Simulation summary

We ran r2SCAN on LaBiCu2O2Se2 [P4mm] and found that its B0 is 82 GPa.
When P-3m1 HfTe2(0001) on F-43m InSb(110) is calculated with r2SCAN+rVV10 with HSE06 band edges (remark: this method failed a lab check: a barrier's change between two metals on one substrate), the electron barrier height is 0.0936 eV and the hole barrier height is -0.00488 eV.
We ran r2SCAN on Ni2TcB2 [Imm2] and found that its density is 8.57 g/cm3, its E_coh is 5.81 eV/atom and its N(EF) is 0.703 per eV per atom.
When AuAg5Te6 [C2/m] is calculated with r2SCAN+rVV10, the minimum gold–tellurium bond distance d_min is 2.74 angstrom and the minimum silver–tellurium bond distance d_min is 2.85 angstrom.